Calculated properties

[r²SCAN+U shifted to the HSE06 gap] Li4Ni3FeP4O16 (Pm, No. 6): nb(589 nm) = 1.73, 589 nm refractive index for polarization 16° off the c-axis = 1.75, RI at 589 nm (vibration direction 16° from a) = 1.75
[r²SCAN] MoW3Ir2Ni2 intermetallic (Fmm2, No. 42): formation enthalpy = -0.10 eV/atom
[r²SCAN+rVV10] Au2SiS3 (Cmc21): energy above the convex hull = 67 meV atom⁻¹, atomisation energy per atom = 3.95 eV/atom, calculated density = 6.43 g/cc, formation enthalpy with spin-orbit coupling = -0.325 eV/atom
[r²SCAN+U] MnSnGeO6 (P42nm): n(Mn 3d) per atom summed over filled states = 4.7, band center ε_3d − E_VBM of occupied Mn states = -4.40 eV, n(Sn 5s) per atom summed over filled states = 0.6, band center ε_5s − E_VBM of occupied Sn states = -7.04 eV, n(Sn 5p) per atom summed over filled states = 0.8, band center ε_5p − E_VBM of occupied Sn states = -4.58 eV
[r²SCAN+U] MgV4O10·4H2O (P-1, No. 2): ⟨V_Bader⟩(Mg) = 4.6 Å³, ⟨V_Bader⟩(V) = 7.8 Å³, ⟨V_Bader⟩(O) = 17.1 Å³, ⟨V_Bader⟩(H) = 2.1 Å³
[r²SCAN] La2Cu3AgGa4 (P-4m2): bare Drude plasma energy = 4.92 eV, minimum Drude plasma frequency over polarization directions = 4.37 eV, energy of the lowest-lying plasmon = 12.93 eV, −ε′/ε″ (633 nm) = 0.41, αs (opaque sample) = 36 %, T_lum (film thickness 10 nm) = 32 %
[r²SCAN+rVV10] Pt(100)–1L InSe interface: Wad (unrelaxed) = 1.298 J m⁻², monolayer–substrate separation = 2.147 angstrom, contact work function = 5.808 eV, E_vac(with sheet) − E_vac(without sheet) = -1.067 eV
[r²SCAN] cobalt gallium arsenide (Co5Ga2As) (Pbam, No. 55): n(As 4s) per atom summed over filled states = 1.5, centre of gravity of the occupied As 4s states with respect to the Fermi energy = -12.78 eV, n(As 4p) per atom summed over filled states = 3.6, centre of gravity of the occupied As 4p states with respect to the Fermi energy = -5.55 eV
[r²SCAN] NpPd2Ge2 (I4/mmm): formation enthalpy = -0.68 eV/atom
[r²SCAN] La3Ni2Cu3 intermetallic (Cmcm, No. 63): formation enthalpy = -0.22 eV/atom
[r²SCAN+U] Mn6O5F7 (Amm2): Mn–O nearest-neighbor distance = 1.83 angstrom, Mn–F nearest-neighbor distance = 1.98 angstrom
[r²SCAN] Sr2NaIO6 (P2_1/c, No. 14): n(I 5p) per atom summed over filled states = 1.4, band center ε_5p − E_VBM of occupied I states = -5.53 eV, n(O 2p) per atom summed over filled states = 5.1, band center ε_2p − E_VBM of occupied O states = -1.80 eV
[r²SCAN] thallium palladium oxide (TlPd3O4) (Fm-3m, No. 225), at a temperature of 300 K: wavenumber below which modes carry 50% of the heat in a polycrystal with 100 nm grains = 123 cm-1, wavenumber below which modes carry 90% of the heat in a polycrystal with 100 nm grains = 394 cm-1
[r²SCAN] YIrPtSi2 (P4/nmm): density of electronic states at εF = 0.28 per eV per atom
[r²SCAN+rVV10] Sr2OI2 (Ibam, No. 72): ⟨q_Bader⟩(Sr) = 1.56 e, ⟨q_Bader⟩(O) = -1.49 e, ⟨q_Bader⟩(I) = -0.81 e
[r²SCAN] MgPd2Ga intermetallic (P4/mmm, No. 123) (remark: doubtful: it relaxed to a cell whose proportions differ from the given one's by over 8%): lowest zone-center optical phonon frequency (negative if imaginary) = 91.00 cm-1